First-principles data

crystal	space group	method	result
HfWC₂	P6̄m2, No. 187	DFT-PBEsol	volume of the unit cell 51.86 Å³; number of atoms in the cell 4; volume per atom 12.97 Å³
MnCo2As2	P-3m1	SevenNet-l3i5 (machine-learned potential)	volume of the unit cell 72.04 Å³; number of formula units Z 1; volume per atom 14.41 Å³
Co2NiZnN	P4/mmm	DFT-HSE06	volume of the unit cell 54.28 Å³; number of atoms in the cell 5
TaI4Br	Pmmn	r2SCAN+rVV10	volume of the unit cell (12 atoms) 530.5 Å³; volume per atom 44.21 Å³
PbSnGe₂	P3m1, No. 156	DFT-PBE	volume of the unit cell (4 atoms) 126.6 Å³; volume per atom 31.65 Å³
Ag2SnCSiO7	P21/m	DFT-PBEsol	volume of the unit cell (24 atoms) 318.1 Å³
Mg2HF3	C2/m	DFT-HSE06	volume of the unit cell (Z = 4) 322.6 Å³
BaTl2S2	R-3m	r2SCAN+rVV10	volume of the unit cell (hexagonal axes, Z = 3) 463.2 Å³
WSeCl4	P-1	r2SCAN+D3(BJ)	volume of the unit cell 319.5 Å³; number of formula units Z 2
Ba2NiWO6	Fm-3m	r2SCAN+rVV10	volume of the unit cell 519.6 Å³; number of formula units Z 4
HfCr₂Ge₂	P2/c, No. 13	DFT-PBE	volume of the unit cell 304.8 Å³; number of formula units Z 4
MgMoO4·H2O	Fddd	DFT-r2SCAN	volume of the unit cell (144 atoms) 2317 Å³
InAlHg₄Sr₂Si₂	C2, No. 5	DFT-HSE06	volume of the unit cell 482.1 Å³; number of formula units Z 2
ZnMgPb₂Se₄	Pm, No. 6	DFT-PBEsol	volume of the unit cell (8 atoms) 238.4 Å³; volume per atom 29.80 Å³
ZrPdGe	Pnma	r2SCAN+D3(BJ)+SOC	volume of the unit cell 202.4 Å³; number of atoms in the cell 12
PdAg₂O₂	Immm, No. 71	PET-MAD-S 1.6 (machine-learned potential)	volume of the unit cell 136.9 Å³; number of formula units Z 2